DFT results

crystal	symmetry	functional	κL along a at 300 K (HSE06, BTE) [W/(m K)]	lattice contribution to the thermal conductivity along b at 300 K (Boltzmann transport, HSE06 hybrid functional) [W/(m K)]	phonon thermal conductivity along c at 300 K from Boltzmann transport calculations with the HSE06 hybrid functional [W/(m K)]	thermal-conductivity-weighted median phonon mean free path at 300 K from HSE06 BTE calculations [nm]	isotropic average of κl at 300 K in the absence of isotopic disorder (HSE06 Boltzmann transport calculation) [W/(m K)]	4-phonon scattering normalised by total scattering for heat-transporting modes at 300 K (phonon Boltzmann equation, HSE06 hybrid DFT) [%]
BeMgSe₂	I4̄2d, #122	HSE06 hybrid DFT	20.08	20.08	17.30	123.1	21.10	7.4